According to HSE06+BSE, Zn4SeS3F4 [P1] has a binding energy E_bind of the lowest momentum-direct exciton of 1.186 eV.
At the G0W0+BSE level, rhombohedral GeZrO3 [R3m, No. 160] shows a binding energy E_bind of the lowest momentum-direct exciton of 0.605 eV, an E_opt (first bright exciton) of 4.956 eV and a BSE refractive index at 589 nm of 2.175.
At the HSE06+BSE level, orthorhombic AlBN2 [Pmc21, No. 26] (-1% biaxial strain in the (001) plane) shows a binding energy E_bind of the lowest momentum-direct exciton of 0.450 eV, an E_opt (first bright exciton) of 5.732 eV and a BSE refractive index at 589 nm of 2.238.
According to G0W0+BSE, tetragonal ZrGeO4 (zirconium germanate) [P4/nbm, No. 125] (+2% biaxial strain in the (001) plane, other dimensions held) has a binding energy E_bind of the lowest momentum-direct exciton of 0.645 eV, an E_opt (first bright exciton) of 4.622 eV and a BSE refractive index at 589 nm of 2.247.
At the HSE06+BSE level, rhombohedral CsMgN3O6 [R3, No. 146] shows a binding energy E_bind of the lowest momentum-direct exciton of 3.774 eV and an E_opt (first bright exciton) of 3.457 eV.
According to HSE06+BSE, monoclinic Sr2BiSbO4BrCl [Pm, No. 6] (at 4 GPa) has a binding energy E_bind of the lowest momentum-direct exciton of 0.698 eV, an E_opt (first bright exciton) of 4.101 eV and a BSE refractive index at 589 nm of 2.183.
At the HSE06+BSE level, SrCO3 [R3m] (-0.75% biaxial strain in the (11-20) plane) shows a binding energy E_bind of the lowest momentum-direct exciton of 2.170 eV and a BSE refractive index at 589 nm of 1.765. Experimentally, unstrained SrCO3 (Pnma) has a refractive index of 1.61 (at 589 nm).
According to HSE06+BSE, tetragonal K2AlH5 [P4/mmm, No. 123] has a binding energy E_bind of the lowest momentum-direct exciton of 0.858 eV and a BSE refractive index at 589 nm of 1.932.